- monoclinic Co1 La2 O6 Pd1 [P21/c]: r2SCAN+U magnetic moment 0.00 μB per formula unit
- tetragonal Cu3 Ni1 Pt4 [I4/mmm]: r2SCAN magnetic moment 0.00 μB per formula unit
- triclinic Ni7 Pt1 Si8 [P-1]: r2SCAN net moment 0.00 μB/formula unit
- UNiGa5 [P4/mmm]: HSE06 (remark: not the ground state; doubtful) net moment 2.04 μB/formula unit
- orthorhombic Al4 Br1 Li1 Sb4 [Pmn21]: r2SCAN+rVV10 magnetic moment per formula unit 0.00 μB
- tetragonal La2 Mg1 Zn2 [P4/mbm]: r2SCAN magnetic moment 1.28 μB per formula unit
- Ag2SeO4 [Fddd]: r2SCAN total spin moment 0.00 μB/formula unit
- monoclinic Bi3 Li2 Rb1 S3 Se3 [C2/m]: r2SCAN+rVV10 total magnetic moment 0.00 μB per formula unit